formula, symmetry, theory, current spin polarization P (majority minus minority) [%], smallest unscreened plasma frequency for any polarisation direction [eV], maximum plasma frequency over all directions [eV], ρλ product [10⁻¹⁶ Ω m²], best-axis ρλ product [10⁻¹⁶ Ω m²], resistivity scaling figure of merit ρ0 × λ (worst axis) [10⁻¹⁶ Ω m²]
Pt2Au4In intermetallic, #139, r2SCAN meta-GGA, 0.00, 6.84, 7.21, 12.0, 11.9, 12.1
LiTi3O4, C2/m, r2SCAN meta-GGA, 0.00, 0.93, 2.36, 31.3, 21.2, 115.8
Sc2Ag3 intermetallic, #139, r2SCAN meta-GGA, 0.00, 4.09, 4.30, 13.3, 13.3, 13.4